Simulation summary

Within r2SCAN with HSE06 band edges, substitutional Li on the Mg site (Li_Mg) in Sr3MgPtO6 (R-3c) (remark: further charges may be stable) is found to have a transition level above valence band (0/-1) of 0.98 eV and a transition level below conduction band (0/-1) of 3.51 eV. Within rev-vdW-DF2, HfTiVTe6 (P3m1) (+1.6% (0001) biaxial strain) is found to have a density of states within about 0.2 eV of the Fermi level of 0.580 states/eV per atom, a spin polarisation near the Fermi level of 40.87 %, a largest spin moment on one atom of 1.409 μB, an energy relative to the unstrained cell of 3.729 meV/atom and a mean in-plane stress, positive in tension of 1.308 GPa.